First-principles data

compound & symmetry & case & method & remark & result \\
\hline
Al$_2$YZn$_3$ & P6/mmm, #191 & - & PET-OMat-S (machine-learned potential) & without LO-TO splitting & highest phonon wavenumber at q = 0 (without LO–TO splitting) 318 cm-1 \\
TiSb2 on Ge(001) & - & - & r²SCAN & - & interfacial energy 0.88 J m⁻² \\
Mo$_3$Nb$_4$Pt & Pmmm, #47 & +1.5% biaxial strain parallel to (001) & MACE-MPA-0 (machine-learned potential) & - & strain-induced change in total energy 7.841 meV/atom; half-trace of the in-plane stress tensor (compression negative) 4.802 GPa \\
Ba$_2$O$_2$RuSe$_2$ & C2/m, #12 & for T = 600 K & r²SCAN & - & a-axis lattice thermal conductivity 2.6 W/m-K; κ$_{lat}$ (b axis) 2.8 W/m-K; c-axis phonon thermal conductivity k$_{ph}$ 1.5 W/m-K \\
IrGa & C2/m & - & r²SCAN & - & plasma energy ħω_p 4.77 eV; root mean square (RMS) electron velocity on the Fermi surface 7.45 ×10⁵ m/s; ρ·λ 16.8 ×10⁻¹⁶ Ω m²; minimum plasma frequency 3.10 eV; largest principal plasma frequency 5.59 eV; ρλ along the most favorable axis 11.9 ×10⁻¹⁶ Ω m² \\
F$_{10}$NpRb$_4$ & I4/m, #87 & - & r²SCAN & - & formation energy per atom -3.1 eV/atom \\
Ir$_3$O$_{12}$Ra$_4$Y & R-3m, #166 & - & r²SCAN & - & Ra 6d projected DOS at the Fermi level (states/eV per Ra atom) 0.063; Y 4d projected DOS at the Fermi level (states/eV per Y atom) 0.063; Ir 5d projected DOS at the Fermi level (states/eV per Ir atom) 1.25; O 2p projected DOS at the Fermi level (states/eV per O atom) 0.26 \\
AgBi$_2$ClSe$_3$ & P2$_1$/m, #11 & - & HSE06 & - & calculated E$_g$^dir 1.65 eV; bandgap calculated with spin–orbit coupling (SOC) 0.82 eV; calculated E$_g$^dir (with SOC) 1.04 eV \\
FeGeOTe & P4/nmm & - & r²SCAN & - & D(E$_F$) 0.25 per eV per atom \\
C$_3$Nb$_2$Ta & C2/m, #12 & - & r²SCAN & metallic, and in good metals electrons carry most of the heat & Pugh ratio (K/G) 1.46; P-wave velocity V$_P$ 7.86 km s⁻¹; transverse speed of sound 4.71 km s⁻¹; average sound speed v$_{avg}$ 5.21 km s⁻¹; Debye temperature θ$_D$ 693 K; minimum lattice thermal conductivity κ$_{min}$ 1.9 W/m-K \\
Ag$_8$CuNi & Cmmm, #65 & +1.5% biaxial strain parallel to (001) & PBEsol & - & volume 16 Å3/atom \\
KGeO(PO4) & Pna21 & Ga on Ge's site, site 4a at 0.13 0.5 0.56 & r2SCAN with HSE06 band edges & - & (+1/0) donor level above the valence band 1.03 eV; (+1/0) donor level below the conduction band 4.61 eV; (0/-1) acceptor level above the valence band 1.50 eV; (0/-1) acceptor level below the conduction band 4.14 eV \\
CdCo$_2$P$_2$ & I4/mmm, #139 & +1.5% biaxial strain parallel to (100) & r²SCAN & - & lowest zone-centre optic mode frequency (negative when imaginary) 107.7 cm-1 \\
Sb$_3$Te & Pmm2, #25 & - & r2SCAN+rVV10 & - & density 6.74 g/cm³ \\
Sc6IrIn5 & Immm & - & r²SCAN & - & shear elastic modulus 36.9 GPa; E-modulus 95.7 GPa; ν 0.30; density 6.74 g/cm³; bulk modulus B 77.6 GPa \\
wurtzite GaN & P63mc & In on Ga's site next to Mn on Ga's site & HSE06 & - & binding energy E$_b$ for p-type limit, E$_F$ = E$_v$ (positive if bound) 0.11 eV; binding energy E$_b$ for E$_F$ = E$_v$ + E$_g$/2 (positive if bound) 0.13 eV; binding energy E$_b$ for n-type limit, E$_F$ = E$_c$ (positive if bound) -0.02 eV; binding energy E$_b$ for neutral defects (positive if bound) 0.13 eV \\